Computed values

[r²SCAN+rVV10] GeI4Sr4 (C2/m): cell volume V (Z = 2) = 722.5 Å³, volume per atom = 40.14 Å³
[r2SCAN] CrPt5 (P-62m): cell volume V = 90.66 Å³, number of atoms in the cell = 6